{"formula": "CsZnF3", "sg": "Pm-3m", "xc": "r²SCAN", "unit cell volume (Z = 1) [Å³]": 74.98}
{"formula": "LaAg3Se3", "sg": "R-3, no. 148", "xc": "r²SCAN+rVV10", "unit cell volume (hexagonal axes, 42 atoms) [Å³]": 1032}
{"formula": "Si", "sg": "Ia-3", "xc": "GFN1-xTB (tight binding)", "unit cell volume [Å³]": 322.8, "number of atoms in the cell": 16}
{"formula": "Mn2AlO4", "sg": "Imma", "xc": "CHGNet 0.3.0 (machine-learned potential)", "unit cell volume (28 atoms) [Å³]": 306.8}
{"formula": "In15IrMo8O48", "sg": "Cmm2", "xc": "r²SCANh", "unit cell volume [Å³]": 1740, "number of atoms in the cell": 144}
{"formula": "GaB6As5Sb2", "sg": "R3m", "xc": "PET-MAD-S 1.6 (machine-learned potential)", "unit cell volume (hexagonal axes) [Å³]": 678.5, "number of atoms in the cell": 42}
{"formula": "Mg3Ni3As4", "sg": "P-43m, no. 215", "xc": "PBEsol", "unit cell volume [Å³]": 180.4, "number of formula units Z": 1}
{"formula": "BaSrLi", "sg": "I4mm, no. 107", "xc": "r²SCAN", "unit cell volume (6 atoms) [Å³]": 290.0}
{"formula": "CoIr2Te6", "sg": "C2/m", "xc": "r²SCAN", "unit cell volume (Z = 2) [Å³]": 425.2, "volume per atom [Å³]": 23.62}
{"formula": "NiRh2O4", "sg": "Fd-3m, no. 227", "xc": "r²SCAN", "unit cell volume (56 atoms) [Å³]": 613.8}
{"formula": "fergusonite LaNbO4", "sg": "C2/c", "xc": "SevenNet-0 (machine-learned potential)", "remark": "doubtful", "unit cell volume (24 atoms) [Å³]": 348.6}
{"formula": "LaHfNi2Ge2", "sg": "P-3m1, no. 164", "xc": "LDA", "unit cell volume (6 atoms) [Å³]": 104.1, "volume per atom [Å³]": 17.36}
{"formula": "Zn4C4PN7", "sg": "P1, no. 1", "xc": "r²SCAN", "unit cell volume [Å³]": 226.8, "number of formula units Z": 1}
{"formula": "AlB3As4", "sg": "Imm2, no. 44", "xc": "GFN1-xTB (tight binding)", "remark": "doubtful: it relaxed to a cell whose proportions differ from the given one's by over 8%", "unit cell volume (Z = 2) [Å³]": 276.0}
{"formula": "IrRu3", "sg": "Imm2, no. 44", "xc": "PBEsol", "unit cell volume (8 atoms) [Å³]": 107.9}
{"formula": "CoPS3", "sg": "C2/m", "xc": "rev-vdW-DF2", "unit cell volume (Z = 4) [Å³]": 346.4}